Simulation summary

When EuB2O4Cl (space group P-1) is calculated with r²SCAN, the europium site moment is 6.01 μ_B and the chlorine site moment is -0.11 μ_B.

When YbCuBi (space group P63/mmc) is calculated with r²SCAN, the main component Vzz of the EFG tensor at Cu is 4.20 ×10²¹ V/m², the EFG asymmetry (Cu) is 0.00, the unsigned quadrupole coupling constant (QCC) of Cu is 22.3 MHz, the Cu NQR frequency ν_NQR (highest line) is 11.2 MHz, the main component Vzz of the EFG tensor at Bi is -19.4 ×10²¹ V/m² and the EFG asymmetry (Bi) is 0.00.

When Ba4Pt2Ag5 (space group P2/m) is calculated with r²SCAN, the ε1 at 633 nm is -0.57 and the ε″(633 nm) is 11.

We ran HSE06 on Sr3CaO4 (space group Cmmm) and found that its optical permittivity ε_opt is 3.37, its refraction index is 1.84, its optical anisotropy Δn is 0.000, its normal-incidence reflectivity from ε∞ is 0.087 and its electronic dipole polarizability is 13.8 Å³ per formula unit.

We ran r2SCAN+rVV10 on In3SnBi2 (space group C2/c) and found that its CIELAB lightness L* is 90, its CIE a* is 0.00, its CIELAB b* (+ yellow, − blue) is -2 and its chroma in the CIE L*a*b* colour space is 2.

We ran r2SCAN+rVV10 on H at an interstitial site in zinc blende boron monophosphide (space group F-43m) and found that its net cell magnetic moment change ΔM for one added H atom is 0.99 μ_B.

We ran r²SCAN on Sm3Ru2GaGe2 (space group Cmcm) and found that its mass density is 8.48 g cm⁻³, its E_compound − E_competing phases is 76 meV/atom and its DOS at the Fermi level is 0.61 per eV per atom.

When a randomly mixed alloy of Co1.5Fe0.5MnAl (space group Fm-3m) is calculated with r²SCAN, the atomic volume is 11.9 Å³ per atom.

We ran r²SCAN on titanium(II) oxide (space group P-62m) ((0001) plane strained biaxially by +1.5%) (remark: without LO-TO splitting) and found that its top zone-centre optical mode is 560 cm^-1.

When BaZn3Ga (space group I4mm) is calculated with OFR2, the atomic volume is 21.2 Å³ per atom.

We ran HSE06 + SOC on holes in rhombohedral BiI3 (space group R-3) and found that its thermopower at 300 K for a doping level of 1e+18 cm⁻³ is 671 μV/K, its thermopower at 300 K for a doping level of 1e+19 cm⁻³ is 473 μV/K, its thermopower at 300 K for a doping level of 1e+20 cm⁻³ is 275 μV/K and its thermopower at 300 K for a doping level of 1e+21 cm⁻³ is 83 μV/K.

We ran r²SCAN on Cs2AgAs (space group Cmcm) (+4.5% biaxial strain in the (001) plane) and found that its computed direct gap Eg,dir is 1.376 eV.